Formula & Symmetry & System & Functional & Remark & Result & experiment \\
\hline
ZrVN2 & P3m1 & +2% biaxial strain in the (0001) plane & r²SCAN & - & mean atomic volume 10.6 Å^3/atom & - \\
orthorhombic Cu(O2)F & C2221, orthorhombic & - & r²SCAN+rVV10 & - & wavelength of the reflectance dip 690 nm; reflectivity at the dip 49 % & - \\
monoclinic CsAcVS4 & P21/m, monoclinic & - & r²SCAN+rVV10 shifted to the HSE06 gap & - & static refractive index n(0) 2.20; high-frequency relative permittivity 4.85; refractive index at 589 nm 2.48; birefringence Δn at long wavelengths 0.214; Δn at 589 nm 0.769; direct-transition absorption onset at α = 1 × 10⁴ cm⁻¹ 2.00 eV & - \\
LiAlW2N4 & P-3m1 & - & HSE06 & - & calculated energy gap 0.91 eV & - \\
B2 MgRh & - & - & PBEsol & - & bulk modulus K 128 GPa & - \\
hexagonal Pt2ZrGa & P63/mmc, hexagonal & - & r²SCAN & - & volume-normalised absorption cross-section of a small spherical particle in water over 400–700 nm 9.0 μm²/μm³; volume-normalised absorption cross-section of a small spherical particle in water over 700–1350 nm 6.9 μm²/μm³ & - \\
tetragonal TiPd14Sn & P4/mmm, tetragonal & - & r²SCAN & - & plasma energy 3.72 eV; rms Fermi velocity ⟨v_F²⟩^(1/2) 2.98 ×10⁵ m/s; ρλ 12.5 ×10⁻¹⁶ Ω m²; min. plasma freq. 3.31 eV; maximum plasma frequency 3.91 eV; product of resistivity and electron mean free path along the most favourable axis 12.0 ×10⁻¹⁶ Ω m² & - \\
Mg4GaSi3 & Pmm2 & - & r²SCAN & - & number of 4s electrons per gallium atom in filled states 1.4; DOS-weighted average of E − EF over occupied Ga 4s states -7.00 eV; number of 4p electrons per gallium atom in filled states 3.1; DOS-weighted average of E − EF over occupied Ga 4p states -3.50 eV; number of 3p electrons per silicon atom in filled states 3.7; DOS-weighted average of E − EF over occupied Si 3p states -3.72 eV & - \\
rhombohedral HfZr3Cl8 & R3m, rhombohedral & - & DD-PBE0 & - & calculated min. direct gap 1.490 eV & - \\
LaY2Ni3In3 & Amm2 & - & r²SCAN & - & imaginary part of the interband dielectric function at 3 eV 16; imaginary part of the interband dielectric function at 5 eV 6.4 & - \\
claudetite II (As2O3) & - & - & GW (G0W0 from r²SCAN) & - & calculated direct gap Eg^dir 5.75 eV; quasiparticle weight at the valence band maximum 0.79; Z_CBM 0.82; calculated Eg (with SOC) 5.49 eV; calculated direct gap Eg,dir with spin-orbit coupling included 5.74 eV & band gap 4.0 eV (monoclinic) \\
(001)-oriented orthorhombic Tm2Ni3In5 surface & Cmc21, orthorhombic & ISPIN = 1 & r²SCAN & - & γ_surf 1.21 J m⁻² & - \\
BaSr3F8 & Pm-3m & interstitial Sr, in the growth that favours it most & r²SCAN with HSE06 band edges & - & formation energy with the Fermi level at midgap -2.62 eV & - \\
PtTe & P63/mmc & - & SCAN & - & calculated energy gap 0.00 eV & PtTe (orthorhombic): band gap 0 eV (a metal, no gap) \\
F-43m AlSb(110) on I-42d CuGaTe2(110) & - & - & r²SCAN+rVV10 with dielectric-dependent hybrid r²SCAN band edges & this method missed its lab check & Ec(AlSb) - Ec(CuGaTe2) 0.47 eV & - \\
triclinic Li2AgPuCl8 & P-1, triclinic & - & r²SCAN+rVV10 & - & magnetic moment 0.00 Bohr magnetons per atom & - \\